{"compound": "K2Co(SeO3)2", "space_group": "C2/m", "method": "r2SCAN+U", "absolute value of the nuclear quadrupole coupling constant of cobalt [MHz]": 89.6, "highest NQR transition frequency for Co [MHz]": 18.3, "selenium electric field gradient (Vzz) [×10²¹ V/m²]": -34.5, "η of the EFG at Se": 0.01}
{"compound": "Zr2Co3Cu", "space_group": "P63/mmc", "method": "r2SCAN", "spectral width of the hyperbolic regime [eV]": 0.00, "mean imaginary part of the interband dielectric function from 800 to 2500 nm": 49}
{"compound": "Y4PS3", "space_group": "Pm-3m", "method": "r2SCAN", "imaginary part of the dielectric constant due to interband transitions at 0.5 eV": 20, "imaginary part of the dielectric constant due to interband transitions at 0.75 eV": 3.8, "imaginary part of the dielectric constant due to interband transitions at 1 eV": 1.8, "imaginary part of the dielectric constant due to interband transitions at 1.25 eV": 1.2, "imaginary part of the dielectric constant due to interband transitions at 1.5 eV": 0.94, "imaginary part of the dielectric constant due to interband transitions at 2 eV": 0.94}
{"compound": "Pt2Pd4B", "space_group": "Fddd", "system": "In at the Pd position, 1 of 16 replaced", "method": "HSE06", "density of states N(E) averaged over approximately EF ± 0.4 eV [states/eV per atom]": 0.393}
{"compound": "YZn9In2", "space_group": "R-3m", "method": "r2SCAN", "Drude plasma frequency [eV]": 5.29, "RMS Fermi velocity [×10⁵ m/s]": 7.68, "electrical resistivity times electron MFP [×10⁻¹⁶ Ω m²]": 14.4, "ħω_p,min [eV]": 4.47, "maximum Drude plasma frequency [eV]": 5.66, "product of resistivity and electron mean free path along the most favourable axis [×10⁻¹⁶ Ω m²]": 12.5}
{"compound": "InPO4", "space_group": "Pnma", "method": "r2SCAN", "hull distance [meV atom⁻¹]": 6, "cohesive energy Ec [eV/atom]": 5.10, "D_calc [g/cm^3]": 4.67, "lab value": "InPO4 (orthorhombic, Cmcm): density 4.91 g/cm³ (calculated from lattice parameters)"}
{"compound": "Mn3InAl5", "space_group": "P4/nmm", "method": "r2SCAN", "D_calc [g/cm^3]": 4.93, "energy relative to competing phases [meV atom⁻¹]": 45, "DOS at the Fermi level [per eV per atom]": 0.38}
{"compound": "amorphous Ta40Si39Hf21 oxide", "method": "r2SCAN+rVV10", "remark": "a learned potential made the glass", "optical relative permittivity ε_opt": 3.28, "static permittivity εs": 10.4}